{"formula": "Bi₁₄WO₂₄", "sg": "P1, #1", "xc": "r²SCAN", "remark": "without LO-TO splitting", "top optical phonon [cm-1]": 935}
{"formula": "KLiCdO₂", "sg": "C2/m, #12", "xc": "MACE-MPA-0+D3(BJ) (machine-learned potential)", "remark": "without LO-TO splitting", "top optical phonon [cm-1]": 491}